Simulation summary

Ti2Ir2BiSb (P-4m2) | PET-OMAD-S (machine-learned potential) | G_VRH 43.42 GPa | E_Hill 119.3 GPa | C11 223.9 GPa | C12 127.2 GPa | C13 128.8 GPa | C33 206.3 GPa
RbK₂ZnF₆ (P2₁/c) | r²SCAN | Zn–F nearest-neighbor distance 1.88 Å | K–F nearest-neighbor distance 2.62 Å | Rb–F nearest-neighbor distance 2.66 Å